BiO$_6$SbSn (P312), Sb vacancy (V$_{\mathrm{Sb}}$); r2SCAN with HSE06 band edges (remark: further charges may be stable); unpaired electron count at charge 0 1; unpaired electron count at charge -1 0.00; unpaired electron count at charge -2 1; unpaired electron count at charge -3 0.00; unpaired electron count at charge -5 0.00